DFT results

1. SmPdCd intermetallic (P-62m): DFT (r2SCAN) mean net atomic charge of Sm from Bader analysis 1.50 e, mean net atomic charge of Pd from Bader analysis -1.24 e, mean net atomic charge of Cd from Bader analysis -0.26 e
2. Mo6LaSe4S4 (P1): DFT (r2SCAN) mean net atomic charge of La from Bader analysis 1.94 e, mean net atomic charge of Mo from Bader analysis 0.90 e, mean net atomic charge of Se from Bader analysis -0.86 e, mean net atomic charge of S from Bader analysis -0.98 e
3. CaGa7 intermetallic (C2/m): DFT (r2SCAN) mean net atomic charge of Ca from Bader analysis 1.37 e, mean net atomic charge of Ga from Bader analysis -0.20 e
4. TaNbC (C2/m): DFT (r2SCAN) mean net atomic charge of Ta from Bader analysis 0.92 e, mean net atomic charge of Nb from Bader analysis 1.02 e, mean net atomic charge of C from Bader analysis -1.94 e